| formula | space group | functional | remark | result |
|---|---|---|---|---|
| GaNiIr2 | Fm-3m | DFT-r2SCAN | - | unit cell volume (16 atoms) 211.5 Å³; volume per atom 13.22 Å³ |
| Al5AuMoNb | Pmm2 | r2SCAN+D3(BJ)+SOC | - | unit cell volume 122.4 Å³; number of formula units Z 1 |
| InSbTe3 | Cm | r2SCAN+D3(BJ)-ATM | - | unit cell volume (10 atoms) 325.0 Å³ |
| HgCdS2 | P3m1 | DFT-PBE | - | unit cell volume 106.3 Å³; number of formula units Z 1 |
| VCsI6 | C2/m | DFT-r2SCAN | doubtful: it relaxed to a cell whose proportions differ from the given one's by over 8% | unit cell volume (16 atoms) 698.4 Å³ |
| V15IrIn15AsO64 | P1 | DFT-r2SCAN | - | unit cell volume (96 atoms) 1060 Å³ |
| V8In6NiCdO32 | P2/m | r2SCAN+U | - | unit cell volume 635.5 Å³; number of formula units Z 1; volume per atom 13.24 Å³ |
| CoMnP | Pnma | DFT (LDA) | - | unit cell volume (Z = 4) 125.1 Å³; volume per atom 10.43 Å³ |